First-principles data

According to r²SCAN, Be$_2$BaN$_2$ in I4/mcm has a Froehlich coupling parameter of the electron polaron of 1.45, a binding energy of the electron polaron of 79 meV, a polaronic electron mass of 0.62 m_e and a mean energy of the longitudinal polar phonons of 53 meV.